Ba3CaMg2 (P4/mmm, tetragonal) by PET-OMAD-S (machine-learned potential) → lowest q = 0 optical phonon frequency ν_opt (minus sign if imaginary) 41.91 cm-1
gamma-InSe by r2SCAN+D3(BJ) → lowest q = 0 optical phonon frequency ν_opt (minus sign if imaginary) 40.55 cm-1
TiNH (F-43m, cubic) by HSE03 → lowest q = 0 optical phonon frequency ν_opt (minus sign if imaginary) 192.8 cm-1
Sn2NbTe2 (I4/mmm) by vdW-DF2 → lowest q = 0 optical phonon frequency ν_opt (minus sign if imaginary) 38.36 cm-1
MgZnS2 (I-42d, tetragonal), at 2 GPa by PBEsol → lowest q = 0 optical phonon frequency ν_opt (minus sign if imaginary) 93.39 cm-1, average high-frequency dielectric constant 5.017, direction-averaged n(0) 2.240, optical birefringence (extraordinary minus ordinary) 0.017
GaSc2AlN4 (Pmmm, orthorhombic) by SevenNet-0 (machine-learned potential) → lowest q = 0 optical phonon frequency ν_opt (minus sign if imaginary) -166.7 cm-1
Hf3SnO8 (P-43m, cubic) by r2SCAN → lowest q = 0 optical phonon frequency ν_opt (minus sign if imaginary) 111.9 cm-1, average high-frequency dielectric constant 4.729, direction-averaged n(0) 2.175, optical birefringence (extraordinary minus ordinary) 0.000
PbBr3 (C2/m, monoclinic), +1.12% shear strain between [100] and [010] by rev-vdW-DF2 → lowest q = 0 optical phonon frequency ν_opt (minus sign if imaginary) 25.20 cm-1
Pt4ZnCuAl2 (Cmmm, orthorhombic) by HSEsol → lowest q = 0 optical phonon frequency ν_opt (minus sign if imaginary) 32.31 cm-1
Bi2GeTe4 (C2/m) by MACE-MPA-0 (machine-learned potential) → lowest q = 0 optical phonon frequency ν_opt (minus sign if imaginary) 28.78 cm-1
BaGaPO (P3m1, trigonal) by r2SCAN → lowest q = 0 optical phonon frequency ν_opt (minus sign if imaginary) 87.67 cm-1, direction-averaged lattice contribution to the thermal conductivity at room temperature 5.458 W/m-K, lattice thermal conductivity perpendicular to the c axis at room temperature 5.975 W/m-K, lattice contribution to the c-axis thermal conductivity at room temperature 4.425 W/m-K, direction-averaged lattice contribution to the thermal conductivity at room temperature with every element isotopically pure 5.492 W/m-K
Zn2Ge2P2SbAs (P1, triclinic) by MACE-MPA-0+D3(BJ) (machine-learned potential) → lowest q = 0 optical phonon frequency ν_opt (minus sign if imaginary) 67.44 cm-1
CaAuGa6 (P4/mmm, tetragonal) by MACE-MPA-0 (machine-learned potential) → lowest q = 0 optical phonon frequency ν_opt (minus sign if imaginary) 36.50 cm-1
Pt3Ni3Ge2Si (P-62m, hexagonal) by MACE-MPA-0 (machine-learned potential) → lowest q = 0 optical phonon frequency ν_opt (minus sign if imaginary) 69.89 cm-1
ZnGa4As4S (R3m, rhombohedral) by r2SCAN → lowest q = 0 optical phonon frequency ν_opt (minus sign if imaginary) 44.99 cm-1, direction-averaged lattice contribution to the thermal conductivity at room temperature 20.10 W/m-K, lattice thermal conductivity perpendicular to the c axis at room temperature 21.78 W/m-K, direction-averaged lattice contribution to the thermal conductivity at room temperature with every element isotopically pure 20.52 W/m-K
B1 InP, +1% biaxial strain in the (110) plane, other dimensions held by HSE06 → lowest q = 0 optical phonon frequency ν_opt (minus sign if imaginary) 128.3 cm-1
KGaSnS4 (I-4, tetragonal), +1.5% biaxial strain in the (001) plane by r2SCAN → lowest q = 0 optical phonon frequency ν_opt (minus sign if imaginary) 74.17 cm-1, average high-frequency dielectric constant 4.402, direction-averaged n(0) 2.098, optical birefringence (extraordinary minus ordinary) -0.068
In3GaAl3As7 (R3m, rhombohedral) by PBEsol → lowest q = 0 optical phonon frequency ν_opt (minus sign if imaginary) 28.27 cm-1, direction-averaged lattice contribution to the thermal conductivity at room temperature 13.31 W/m-K, lattice thermal conductivity perpendicular to the c axis at room temperature 15.93 W/m-K, lattice contribution to the c-axis thermal conductivity at room temperature 8.067 W/m-K, direction-averaged lattice contribution to the thermal conductivity at room temperature with every element isotopically pure 13.35 W/m-K
CaGa2SiN4 (I-42m), at 12 GPa by PBEsol → lowest q = 0 optical phonon frequency ν_opt (minus sign if imaginary) 197.1 cm-1, average high-frequency dielectric constant 5.946, direction-averaged n(0) 2.438, optical birefringence (extraordinary minus ordinary) -0.091
ZrSeS (P2/m, monoclinic) by LDA → lowest q = 0 optical phonon frequency ν_opt (minus sign if imaginary) 77.10 cm-1
Mg2ZnSTe2 (Imm2, orthorhombic) by r2SCAN → lowest q = 0 optical phonon frequency ν_opt (minus sign if imaginary) 48.77 cm-1, average high-frequency dielectric constant 5.369, direction-averaged n(0) 2.317
Cs2NaInH6 (Fm-3m) by r2SCAN+D3(BJ)-ATM → lowest q = 0 optical phonon frequency ν_opt (minus sign if imaginary) 76.72 cm-1, average high-frequency dielectric constant 3.650, direction-averaged n(0) 1.911, optical birefringence (extraordinary minus ordinary) 0.000
CsHF (C2/m, monoclinic), at 3 GPa by SOGGA → lowest q = 0 optical phonon frequency ν_opt (minus sign if imaginary) 34.18 cm-1, average high-frequency dielectric constant 2.553, direction-averaged n(0) 1.598
SrZrSeO6 (P312, trigonal) by MACE-MPA-0 (machine-learned potential) → lowest q = 0 optical phonon frequency ν_opt (minus sign if imaginary) 69.54 cm-1
FeB (P-6m2, hexagonal), +1.5% biaxial strain in the (11-20) plane by PBEsol → lowest q = 0 optical phonon frequency ν_opt (minus sign if imaginary) 557.7 cm-1
Zn5S2SeTe2 (Cm, monoclinic), +2% biaxial strain in the (001) plane, other dimensions held by SevenNet-0 (machine-learned potential) → lowest q = 0 optical phonon frequency ν_opt (minus sign if imaginary) 41.81 cm-1
TaW2Nb (C2/m, monoclinic) by HSE06 → lowest q = 0 optical phonon frequency ν_opt (minus sign if imaginary) 144.7 cm-1
LaYPtZn (Amm2) by PET-MAD-S 1.6 (machine-learned potential) → lowest q = 0 optical phonon frequency ν_opt (minus sign if imaginary) 63.12 cm-1
Al2S3 (C2/m), -1% biaxial strain in the (001) plane by HSE06+D3(BJ) → lowest q = 0 optical phonon frequency ν_opt (minus sign if imaginary) 54.27 cm-1
SrMgPt2Al (I-4m2), on the lattice of CaMgPt2Al by PBEsol → lowest q = 0 optical phonon frequency ν_opt (minus sign if imaginary) 98.76 cm-1
Ba2CN2Cl2 (C2/m) by PBEsol → lowest q = 0 optical phonon frequency ν_opt (minus sign if imaginary) 67.01 cm-1, average high-frequency dielectric constant 3.261, direction-averaged lattice contribution to the thermal conductivity at room temperature 3.139 W/m-K, direction-averaged lattice contribution to the thermal conductivity at room temperature with every element isotopically pure 3.155 W/m-K, direction-averaged n(0) 1.806
CuTiSn (P63mc, hexagonal) by PBEsol → lowest q = 0 optical phonon frequency ν_opt (minus sign if imaginary) 75.84 cm-1